[r2SCAN meta-GGA] barium yttrium iridium oxide Ba2YIrO6 (space group Fm-3m, No. 225): volume = 14.6 Å³ per atom
[r2SCAN meta-GGA] Mg-Rh-In compound Mg3RhIn2 (space group Cmmm, No. 65): nearest-neighbour Mg–Rh distance = 2.76 Å, nearest-neighbour Mg–In distance = 2.86 Å, dNN(In–In) = 3.03 Å
[PBE0] aluminium nitride, (Zn_{Al} + Zr_{Al}) complex: (0/+) defect level above the top of the valence band = 0.78 eV, (−/0) defect level above the top of the valence band = 5.42 eV
[r2SCAN and r2SCAN+rVV10] In2SiTe6 (space group C2/c): highest polar LO phonon frequency = 375 cm-1
[r2SCAN meta-GGA] Mn4P6N12S (space group I-43m, No. 217): bulk elastic modulus = 153 GPa
[r2SCAN meta-GGA] CeMg2TiN4 (space group Pmn21): Vzz at the Ce nucleus = 13.9 ×10²¹ V/m², η of the EFG at Ce = 0.54, Vzz at the Mg nucleus = -1.45 ×10²¹ V/m², η of the EFG at Mg = 0.59, magnitude of CQ(Mg) = 6.98 MHz, Mg NQR frequency ν_NQR (highest line) = 1.98 MHz
[HSE06 + SOC] calcium tin telluride CaSn4Te5 (space group I4/mmm, No. 139): intrinsic a-axis conductivity per unit relaxation time (σa/τ) at T = 300 K = 0.0063 ×10¹⁸ per Ω m s, intrinsic a-axis conductivity per unit relaxation time (σa/τ) at T = 600 K = 0.38 ×10¹⁸ per Ω m s, intrinsic a-axis conductivity per unit relaxation time (σa/τ) at T = 900 K = 2.0 ×10¹⁸ per Ω m s, σcc/τ at zero doping and T = 300 K = 0.0013 ×10¹⁸ per Ω m s, σcc/τ at zero doping and T = 600 K = 0.074 ×10¹⁸ per Ω m s, σcc/τ at zero doping and T = 900 K = 0.44 ×10¹⁸ per Ω m s
[r2SCAN+rVV10] amorphous (In2O3)0.389(SnO2)0.361(SiO2)0.25 (remark: a learned potential made the glass): mass per unit volume = 6.01 g/cm³
[r2SCAN meta-GGA] ThRhSiH (space group P4/nmm, No. 129): interband imaginary permittivity ε″ at 0.5 eV = 32, interband imaginary permittivity ε″ at 0.75 eV = 23, interband imaginary permittivity ε″ at 1 eV = 21, interband imaginary permittivity ε″ at 1.25 eV = 18, interband imaginary permittivity ε″ at 1.5 eV = 18, interband imaginary permittivity ε″ at 2 eV = 18
[r2SCAN+rVV10] rubidium tin phosphide RbSnP (space group P63mc, No. 186): Bader partial charge averaged over Rb sites = 0.72 e, Bader partial charge averaged over Sn sites = 0.38 e, Bader partial charge averaged over P sites = -1.11 e
[r2SCAN meta-GGA] yttrium scandium nitride YScN2 (space group R-3m, No. 166): ab-plane effective electron mass = 0.24 m₀, electron mass parallel to the c-axis = 0.23 m₀
[r2SCAN meta-GGA] potassium scandium uranium oxide K3ScU2O9 (space group P-3m1, No. 164): Bader partial charge averaged over K sites = 0.85 e, Bader partial charge averaged over Sc sites = 2.14 e, Bader partial charge averaged over U sites = 2.98 e, Bader partial charge averaged over O sites = -1.18 e
[PBEsol+DMFT at 600 K] lithium manganese(II) phosphate (space group Pnma, No. 62): magnetic-ion PDOS normalized to the total DOS at the poorer DMFT gap edge (0 when the gap is absent or determined by a wide band) = 0.00 %
[r2SCAN meta-GGA] HfTiN (space group Pmn21): average Bader volume of Hf = 17.4 Å3, average Bader volume of Ti = 12.1 Å3, average Bader volume of N = 11.9 Å3
[r2SCAN meta-GGA] erbium cobalt phosphide Er2Co12P7 (space group P-6, No. 174): ρλ product along the least favorable axis = 69.1 ×10⁻¹⁶ Ω m², spin polarization of the current = 39 %
[r2SCAN meta-GGA] Ta-Mo compound TaMo6 (space group C2/m, No. 12): volume = 15.9 Å³ per atom